Calculated properties

When FeCu3 (#123) is calculated with TM, the cell volume V is 46.18 Å³ and the number of formula units Z is 1. We ran GFN1-xTB (tight binding) on In6As5Sb (P3m1) and found that its cell volume V (12 atoms) is 350.1 Å³ and its volume per atom is 29.18 Å³. We ran r2SCAN+rVV10 on Al2TiS4 (#115) and found that its cell volume V is 503.7 Å³ and its number of formula units Z is 4. When TiSi3O8 (C2/m) is calculated with PET-OMAD-S (machine-learned potential), the cell volume V (Z = 2) is 202.8 Å³. When NaSmP2S6 (#14) is calculated with rev-vdW-DF2, the cell volume V is 868.8 Å³ and the number of atoms in the cell is 40. We ran r2SCAN on Ag2CuPbTe4 (#121) and found that its cell volume V (16 atoms) is 507.3 Å³ and its volume per atom is 31.70 Å³. When B2 CoAl is calculated with PBEsol, the cell volume V is 22.49 Å³ and the number of atoms in the cell is 2. We ran PBEsol on hcp Ca (P63/mmc) and found that its cell volume V (2 atoms) is 81.48 Å³. When antiperovskite Sc3BIn (#221) is calculated with PET-OMAD-S (machine-learned potential), the cell volume V is 99.62 Å³ and the number of atoms in the cell is 5. We ran r2SCAN+U on Cs3MnO4 (P21/m) and found that its cell volume V (16 atoms) is 380.8 Å³. When Sr2Ti2As2OF2 (#139) is calculated with PBEsol, the cell volume V is 310.0 Å³ and the number of atoms in the cell is 18. When CdSiN2 (Pna21) is calculated with PBEsol, the cell volume V is 188.5 Å³ and the number of formula units Z is 4. We ran PBEsol on MgTaRh2 (#123) and found that its cell volume V (Z = 1) is 61.55 Å³. When GaAl2NAs2 (#156) is calculated with PET-MAD-S 1.6 (machine-learned potential), the cell volume V (6 atoms) is 110.7 Å³. We ran r2SCAN on CuAl (#59) and found that its cell volume V is 52.72 Å³, its number of atoms in the cell is 4 and its volume per atom is 13.18 Å³. When MgB2O4 (#15) is calculated with r2SCAN, the cell volume V (Z = 4) is 218.4 Å³. We ran r2SCAN on HgF2 (#62) and found that its cell volume V (12 atoms) is 161.2 Å³. When CdMnP (#129) is calculated with r2SCAN, the cell volume V is 104.9 Å³, the number of atoms in the cell is 6 and the volume per atom is 17.49 Å³. When Sr2C13O2 (#150) is calculated with r2SCAN+rVV10, the cell volume V is 824.8 Å³, the number of atoms in the cell is 68 and the volume per atom is 12.13 Å³. When CuMg15O16 (#139) is calculated with r2SCAN+U, the cell volume V (64 atoms) is 595.8 Å³ and the volume per atom is 9.310 Å³. When RaIrPtO6 (P-31m) is calculated with r2SCAN, the cell volume V (18 atoms) is 285.1 Å³ and the volume per atom is 15.84 Å³. We ran r2SCAN on Cu2CdGeSe4 (#1) and found that its cell volume V (Z = 2) is 370.7 Å³. When HfNi2Si2 (#139) is calculated with PET-OMAD-S (machine-learned potential), the cell volume V is 132.6 Å³ and the number of formula units Z is 2. When TaS2 (#166) is calculated with rev-vdW-DF2, the cell volume V (hexagonal axes) is 348.0 Å³, the number of atoms in the cell is 18 and the volume per atom is 19.33 Å³. We ran r2SCAN on Sc4CoNi2Cu (#166) and found that its cell volume V (hexagonal axes) is 382.6 Å³ and its number of formula units Z is 3. When CuPdNi2 (#10) is calculated with PBEsol, the cell volume V (Z = 1) is 47.17 Å³. We ran MACE-MPA-0 (machine-learned potential) on YAlN2 (#156) and found that its cell volume V (4 atoms) is 57.77 Å³ and its volume per atom is 14.44 Å³. We ran r2SCAN on Al3NPAs (#156) and found that its cell volume V (Z = 1) is 105.4 Å³ and its volume per atom is 17.56 Å³. We ran HSE06 on Sc2TiGeC (#123) and found that its cell volume V is 80.72 Å³ and its number of formula units Z is 1. We ran r2SCAN+rVV10 on NiPdTe6 (#148) and found that its cell volume V (hexagonal axes, 24 atoms) is 591.6 Å³. We ran r2SCAN+D3(BJ)-ATM on HfAlCN (P3m1) and found that its cell volume V (Z = 1) is 44.34 Å³. When AgSnTe3 (#160) is calculated with r2SCAN+rVV10, the cell volume V (hexagonal axes, 15 atoms) is 419.4 Å³.